First-principles data

crystal  symmetry  system  functional  remark  result  experiment
Cu3TaSe3S  R3m  at 300 K  r2SCAN meta-GGA  -  lattice component of thermal conductivity (κl) 5.1 W m-1 K-1; lattice thermal conductivity κ_pure of isotopically pure material 5.2 W m-1 K-1; lattice thermal conductivity including grain-boundary scattering (100 nm grains) 2.6 W m-1 K-1; lattice component of thermal diffusivity 2.9 mm²/s; CV 1.75 MJ/(m³ K); heat-capacity-weighted mean anharmonic linewidth relative to frequency (%) 1.9  -
Zr6In2S  Fm-3m  -  r2SCAN meta-GGA  -  heat of formation -0.6 eV per atom  -
Co4Ni3Al  P2/m  -  PBEsol+DMFT  -  maximum PM-phase persistent d-shell moment 1.074 μ_B; largest unscreened (instantaneous) d-shell local moment 1.684 μ_B; quasi-particle mass in units of the bare band mass 2.246  -
WSTe  -  sheet  r²SCAN-L  -  VBM depth below vacuum 5.0 eV  -
LaRhIr  Imma  -  r2SCAN meta-GGA  -  DOS at EF 0.41 per eV per atom  -
MnTaO4  P-1  Va_O⁰ defect  r2SCAN meta-GGA  -  total magnetic moment change ΔM upon vacancy formation 2 μ_B  -
Co3Pt  Cmmm  -  r²SCAN+SOC  -  magnetic anisotropy constant K 3.03 MJ/m³; magnetic anisotropy energy (MAE) 0.31 meV per magnetic atom; magnetocrystalline anisotropy field μ₀H_A 5.2 T; dimensionless magnetic hardness (κ) 1.33; BH_max limit 432 kJ/m³; spin magnetization μ₀M 1.47 T  Co3Pt (phase not stated): magnetic anisotropy constant 2 MJ/m³ (298 K), saturation magnetisation 1.382 T (chemically ordered)
Sr4Ca3Ag2  C2/m  -  r2SCAN meta-GGA  -  elastic tensor component C46 -0.9 GPa  -
huntite-type TmAl3(BO3)4  -  mobile holes (h⁺)  r²SCAN+SOC  The holes are so heavy that they may hop rather than move in bands, which the calculation assumes  thermoelectric power (TEP) at 600 K with doping of 1e+18 per cubic centimetre 913 μV K⁻¹; thermoelectric power (TEP) at 600 K with doping of 1e+19 per cubic centimetre 715 μV K⁻¹; thermoelectric power (TEP) at 600 K with doping of 1e+20 per cubic centimetre 517 μV K⁻¹; thermoelectric power (TEP) at 600 K with doping of 1e+21 per cubic centimetre 323 μV K⁻¹  -
CaZr3N4  P63/mmc  -  r2SCAN meta-GGA  -  color coordinate L* 75; a* (CIELAB colour) 28; b* 50; C*ab 57  -
Ho2Co12P7  P-6  -  r2SCAN meta-GGA  -  resistivity–mean free path product along the worst axis 65.5 ×10⁻¹⁶ Ω m²; current spin polarization 39 %  -
Ti3Se5Te  P3m1  -  BEEF-vdW  -  near-Fermi-level density of states (DOS, window half-width ≈ 0.2 eV) 0.371 states/eV per atom  -